DFT results

Crystal & Symmetry & Functional & Atomic volume [Å^3/atom] \\
\hline
Rh$_{2}$NiCu$_{2}$Al$_{5}$ & Cm & HSE06 & 14.2 \\